NiPd (R-3m)
functional: r2SCAN
bare intraband plasma frequency ħω_p: 6.38 eV
minimum Drude plasma frequency over polarization directions: 5.55 eV
localized surface plasmon resonance quality factor −ε_1/ε_2 at 633 nm: 0.72
solar energy absorption of an opaque layer: 29 %
T_vis of a 10 nm film: 20 %
width of the hyperbolic frequency range: 0.00 eV

amorphous Ta50Si43Ti7 oxide
functional: r2SCAN+rVV10
remark: a learned potential made the glass
material density: 5.17 g cm⁻³

tetragonal AgCuHgSe4Sn (I-4, #82)
functional: HSE06
calculated electronic band gap: 0.37 eV

hexagonal AgSiY (P-62m, #189), mobile electrons
functional: r2SCAN + SOC
remark: The undoped crystal's own electrons and holes change the coefficient by 10 μV/K or more up to 10²⁰ per cm³ at 300 K, up to 10²¹ at 600 K and up to 10²¹ at 900 K, and the second set's often at heavier doping and lower temperature too. Those values hang on the overlap, and on giving electrons and holes the same relaxation time. r2SCAN can close a real gap. HSE06 gives these bands no gap
maximum power factor divided by relaxation time at 300 K: 2.2 ×10¹⁰ W/(m K² s)
maximum power factor divided by relaxation time at 600 K: 5.4 ×10¹⁰ W/(m K² s)
maximum power factor divided by relaxation time at 900 K: 8.2 ×10¹⁰ W/(m K² s)

cubic N12P6SZn4 (I-43m, #217), mobile electrons
functional: r2SCAN + SOC
maximum power factor divided by relaxation time at 300 K: 6.2 ×10¹⁰ W/(m K² s)
maximum power factor divided by relaxation time at 600 K: 19 ×10¹⁰ W/(m K² s)
maximum power factor divided by relaxation time at 900 K: 32 ×10¹⁰ W/(m K² s)

monoclinic GeK2Na2O4 (C2/m, #12)
functional: r2SCAN
calculated electronic band gap: 1.32 eV

rhombohedral AcKSe2 (R-3m, #166), keeping the AcTlSe2 lattice
functional: r2SCAN
remark: without LO-TO splitting
top zone-centre optical mode: 148 cm^-1

MgIrPdAl (F-43m)
functional: r2SCAN
calculated electronic band gap E_g with SOC included: 0.00 eV

monoclinic MgRh2Y2 (C2/c, #15)
functional: r2SCAN
average net Bader charge per Y atom: 1.56 e
average net Bader charge per Mg atom: 1.35 e
average net Bader charge per Rh atom: -2.24 e

monoclinic AgCl4Sb (C2/c, #15)
functional: r2SCAN+rVV10
hole effective mass at 3° from the normal to the ab plane: 0.35 m_e
hole effective mass along the b axis: 1.3 m_e
hole mass 3° off the a-axis: 5.1 m_e

BaCa2F6 (Immm)
functional: OFR2
calculated electronic band gap: 6.74 eV

cubic O8Ti3Zn2, V_O, 24e (0.11, 0.14, 0.39), under optimal growth conditions for forming this defect
functional: r2SCAN with HSE06 band edges
remark: further charges may be stable
formation energy at the VBM for charge state +2: -4.83 eV
formation energy at the VBM for charge state +1: -1.20 eV
formation energy at the VBM for charge state 0: 2.09 eV

rhombohedral ClHOV (R3m, #160)
functional: r2SCAN+U+rVV10
magnetic moment: 0.00 μ_B/atom

trigonal C2Ga2Nb3Zr (P3m1, #156)
functional: r2SCAN
shortest Nb–C distance: 2.19 Å
shortest Zr–C distance: 2.27 Å
shortest Nb–Ga distance: 2.82 Å

tetragonal MoSb2V5 (P-4m2, #115)
functional: r2SCAN
compression modulus: 196 GPa

monoclinic ordered CuGaTe1.5Se0.5 (C2, #5)
functional: r2SCAN
Fröhlich effective mass for holes: 0.35 m_e
electron effective mass in the Fröhlich model: 0.081 m_e

tetragonal Al6LaMn (P4/mmm, #123)
functional: MACE-MPA-0 (machine-learned potential)
isotropic shear modulus μ (Hill approximation): 39.94 GPa
VRH Young's modulus: 102.2 GPa
C11: 133.5 GPa
C12: 35.40 GPa
C13: 55.43 GPa
C33: 140.0 GPa

non-crystalline TiO2–Ta2O5–Nb2O5–BaO (73.5 mol% TiO2, 16.9 mol% Ta2O5, 3.6 mol% Nb2O5, 6 mol% BaO)
functional: r2SCAN+rVV10
remark: a learned potential made the glass; this method failed its lab check; its conductivities tend to be low
Allen–Feldman κ at 100 K: 0.403 W/m·K
Allen–Feldman κ at 150 K: 0.571 W/m·K
Allen–Feldman κ at 200 K: 0.696 W/m·K
Allen–Feldman κ at 250 K: 0.787 W/m·K
Allen–Feldman κ at 400 K: 0.939 W/m·K
Allen–Feldman κ at 500 K: 0.989 W/m·K

tetragonal Br2Cl4Rb2Ti (I4/mmm, #139)
functional: r2SCAN+rVV10
heat of formation: -2.03 eV/atom

triclinic C12H17N3O2 (P-1, #2)
functional: HSE06
calculated min. direct gap: 3.68 eV
calculated electronic band gap E_g with SOC included: 3.68 eV

rhombohedral MgSnF6 (magnesium hexafluorostannate) (R-3, #148)
functional: PBEsol+D3
remark: doubtful: it relaxed to a cell whose proportions differ from the given one's by over 8%
isotropic shear modulus μ (Hill approximation): 34.26 GPa
VRH Young's modulus: 83.02 GPa
C11: 81.12 GPa
C12: 11.56 GPa
C13: 41.17 GPa

AlBO3/4H-SiC stack
functional: r2SCAN
remark: a learned potential made the glass
gate insulator density ρ_ins: 2.265 g cm⁻³
relative permittivity of the insulating film at optical frequencies: 2.307

monoclinic Mg8Ni2Pt (C2/m, #12)
functional: r2SCAN
nickel 3d density of states at the Fermi energy per eV per nickel atom: 0.43
platinum 5d density of states at the Fermi energy per eV per platinum atom: 0.14

NbN(10-12) (P-6m2)/MgO(100) (Fm-3m) interface, fit 2
functional: r2SCAN+rVV10 with HSE06 band edges
remark: this method failed a lab check: a barrier's change between two metals on one substrate
n-type Schottky barrier height: 2.43 eV
p-type Schottky barrier height: 4.27 eV

CaAu4In5 (C2/m)
functional: r2SCAN
Bader volume averaged over Ca sites: 13.6 Å^3
Bader volume averaged over Au sites: 27.4 Å^3
Bader volume averaged over In sites: 22.1 Å^3

InB5P3As3 (Cm), +3% shear strain between [100] and [010]
functional: r2SCAN
average nearest-neighbour interatomic distance: 2.043 Å
minimum distance from As to its nearest neighbors: 2.010 Å
distance from arsenic to the furthest atom in its first coordination sphere: 2.498 Å

hexagonal Sc2(SeO3)3 (scandium selenite) (P6_3/m, #176)
functional: r2SCAN
compression modulus: 20 GPa

orthorhombic Cu2Se2SiTe2Zn (Fmm2, #42), temperature: 600 K
functional: r2SCAN
frequency ω at which the normalized cumulative κ_L of 100 nm grains reaches 50%: 40 cm^-1
frequency ω at which the normalized cumulative κ_L of 100 nm grains reaches 90%: 83 cm^-1

In2BP2As (I-4m2)
functional: PBEsol
C33: 139.3 GPa
C44: 38.22 GPa
VRH Poisson's ratio: 0.320
estimated Vickers hardness (empirical correlation): 4.939 GPa
aggregate compressional wave velocity V_P: 4.963 km/s
v_t (polycrystal): 2.554 km/s

orthorhombic C14H12InN5O8 (Aea2, #41)
functional: r2SCAN+rVV10
electron band mass: 31.00 m_e

Ba4SbP2 (I-42d)
functional: r2SCAN+rVV10
barium 5d density of states at the Fermi energy per eV per barium atom: 0.31
antimony 5s density of states at the Fermi energy per eV per antimony atom: 0.010
antimony 5p density of states at the Fermi energy per eV per antimony atom: 2.18
phosphorus 3p density of states at the Fermi energy per eV per phosphorus atom: 1.62

SnO (Pmn21), C on O's site
functional: DD-RSH-CAM
remark: further charges may be stable
(-/+) charge transition level above the VBM: 1.01 eV
(-/+) charge transition level below the CBM: 1.40 eV
(2-/-) charge transition level above the VBM: 1.67 eV
(2-/-) charge transition level below the CBM: 0.74 eV